First-principles data

Y2ZnCu in Fm-3m was studied in PET-OMAD-S (machine-learned potential), where its mean linear expansion coefficient α at 300 K equals 13.33 10⁻⁶/K, its Gruneisen gamma at 300 K equals 1.390, its Cp(300 K) equals 98.96 J/(mol K) and its entropy at 298.15 K equals 172.60 J/(mol K).
GaAs (gallium arsenide) was studied in PET-OMAD-S (machine-learned potential), where its mean linear expansion coefficient α at 300 K equals 6.388 10⁻⁶/K, its Gruneisen gamma at 300 K equals 0.713, its Cp(300 K) equals 46.88 J/(mol K) and its entropy at 298.15 K equals 67.60 J/(mol K). In experiments on it, the linear thermal expansion coefficient is 5.8 10⁻⁶/K (undoped), the Grüneisen parameter is 0.75 (high-temperature value, thermal expansion), the heat capacity is 50.6 J/(mol K) (zincblende, 300 K) and the standard entropy is 64.2 J/(mol K) (298 K).
Within PBE, CsCl-type CsBr in Pm-3m (at 4 GPa) is found to have a mean linear expansion coefficient α at 300 K of 22.42 10⁻⁶/K, a Gruneisen gamma at 300 K of 1.731, a Cp(300 K) of 50.98 J/(mol K) and an entropy at 298.15 K of 102.08 J/(mol K). Measurements on CsBr (CsCl structure, Pm-3m) at ambient pressure find a heat capacity of 51.8 J/(mol K) (300 K). Measurements on CsBr (CsCl type, Pm-3m) at ambient pressure find a standard entropy of 27.1 cal/(mol K) (298 K). Measurements on CsBr (Pm-3m) at ambient pressure find a linear thermal expansion coefficient of 47.9 10⁻⁶/K (293 to 323 K) and a Grüneisen parameter of 2 (283 K).
Within PET-OMAD-S (machine-learned potential), Mg8Si3Ge in Pm-3m, no. 221 is found to have a mean linear expansion coefficient α at 300 K of 14.10 10⁻⁶/K, a Gruneisen gamma at 300 K of 1.235, a Cp(300 K) of 276.7 J/(mol K) and an entropy at 298.15 K of 323.2 J/(mol K).
Ag in Fm-3m was studied in PBEsol, where its mean linear expansion coefficient α at 300 K equals 16.67 10⁻⁶/K, its Gruneisen gamma at 300 K equals 2.449, its Cp(300 K) equals 25.31 J/(mol K) and its entropy at 298.15 K equals 41.32 J/(mol K). In experiments on it, the linear thermal expansion coefficient is 19.7 10⁻⁶/K, the Grüneisen parameter is 2.4 (close-packed), the heat capacity is 25.2 J/(mol K) (fcc, 293 K) and the standard entropy is 10.2 cal/(mol K) (298 K, heat capacity integration).
Within PET-OMAD-S (machine-learned potential), BaSrCd4As4 in C2/m is found to have a mean linear expansion coefficient α at 300 K of 15.61 10⁻⁶/K, a Gruneisen gamma at 300 K of 1.480, a Cp(300 K) of 247.5 J/(mol K) and an entropy at 298.15 K of 430.5 J/(mol K).
Within PBEsol, B1 ScN is found to have a mean linear expansion coefficient α at 300 K of 7.638 10⁻⁶/K, a Gruneisen gamma at 300 K of 1.752, a Cp(300 K) of 38.18 J/(mol K) and an entropy at 298.15 K of 29.92 J/(mol K). As measured, it has a linear thermal expansion coefficient of 8.4 10⁻⁶/K (face-centred cubic, 293 to 1343 K), a heat capacity of 37.1 J/(mol K) (298.15 K) and a standard entropy of 7.1 cal/(mol K) (298 K).
Within PBEsol, stishovite (SiO2) in P42/mnm, no. 136 is found to have a mean linear expansion coefficient α at 300 K of 4.189 10⁻⁶/K, a Gruneisen gamma at 300 K of 1.220, a Cp(300 K) of 42.36 J/(mol K) and an entropy at 298.15 K of 24.771 J/(mol K). Experiment gives SiO2 (P42/mnm) a linear thermal expansion coefficient of 8 10⁻⁶/K (stishovite, along a, 291 to 773 K), a Grüneisen parameter of 1.2 (stishovite), a heat capacity of 43.03 J/(mol K) (stishovite, 298 K, calorimetry) and a standard entropy of 6.13 cal/(mol K) (stishovite, 298 K).